Calculated properties

DFT (r2SCAN) run on Al₃CuY₂ (Cm) finished: field gradient Vzz (Cu) = -1.41 ×10²¹ V/m², field gradient's asymmetry (Cu) = 0.80, quadrupole coupling size (Cu) = 7.49 MHz, highest NQR line (Cu) = 4.12 MHz